First-principles data

Formula & Space group & System & Method & Remark & Result \\
\hline
K$_2$TlAgH$_4$ & Imm2, no. 44 & - & M05 & - & computed band gap E$_g$ 2.9 eV \\
Cu6TaVS8 & P-4m2 & holes & r²SCAN with spin–orbit coupling & The undoped crystal's own electrons and holes change the coefficient by 10 μV/K or more up to 10¹⁸ per cm³ at 900 K, and the second set's often at heavier doping and lower temperature too. Those values hang on the gap, and on giving electrons and holes the same relaxation time. r2SCAN usually makes a gap too narrow. HSE06 gives these bands a gap of 2.14 eV & maximum S²σ/τ at 300 K 15 ×10¹⁰ W/(m K² s); maximum S²σ/τ at 600 K 35 ×10¹⁰ W/(m K² s); maximum S²σ/τ at 900 K 44 ×10¹⁰ W/(m K² s) \\
ordered Hf$_{0.5}$Zr$_{0.25}$Ti$_{0.25}$S$_2$ & P1, no. 1 & nitrogen replacing sulfur (site 8 of 8), 1 in every 16 substituted & r²SCAN+D3(BJ) & - & cell length a 3.565 Å; unit-cell edge length b 6.178 Å; c lattice constant 11.96 Å; average distance from the dopant site to its 3 nearest neighbors 2.057 Å; relative change in volume per atom -3.018 % \\
Ba5ZnI4 & I4/m & - & r²SCAN+rVV10 & - & absolute value of the spin moment μ$_S$ at the Zn site (SOC included) 0.27 Bohr magnetons \\
Ba5Sb2Te & Pnma & - & r²SCAN+rVV10 & - & computed band gap E$_g$ 0.1 eV \\
antiperovskite Ca$_3$SnO & - & - & r²SCAN & without LO-TO splitting & maximum zone-center phonon frequency (no LO-TO splitting) 298 1/cm \\
C$_{14}$H$_9$BrN$_4$O & C2/m, no. 12 & - & r²SCAN+rVV10 & - & magnitude of e²qQ/h at the Br site 577 MHz; maximum bromine nuclear quadrupole resonance (NQR) frequency 289 MHz \\
Ni$_3$In$_2$Sn & P6/mmm, no. 191 & - & r²SCAN & - & E$_f$ -0.2 eV per atom \\
Mn$_3$Co & Pm-3m, no. 221 & - & LDA & doubtful & lowest Γ-point phonon frequency excluding acoustic modes (imaginary reported as negative) 141.7 1/cm \\
Li$_2$ScInS$_4$ & P2/m, no. 10 & - & HSE06 & - & computed band gap E$_g$ 2.3 eV \\
quasi-skutterudite Ca$_3$Rh$_4$Sn$_{13}$ & - & - & r²SCAN & - & density of electronic states at ε$_F$ 0.48 per eV per atom \\
Al$_4$B$_6$O$_{15}$ & R3, no. 146 & nickel replacing aluminum, at (0, 0, 0) on Wyckoff site 3a, growth optimized to form this defect & r²SCAN with HSE06 band edges & - & formation energy E$_f$ of the defect with charge -1 for a Fermi level at the top of the valence band 3.51 eV; formation energy E$_f$ of the defect with charge -2 for a Fermi level at the top of the valence band 10.78 eV; formation energy E$_f$ of the defect with charge -3 for a Fermi level at the top of the valence band 18.75 eV \\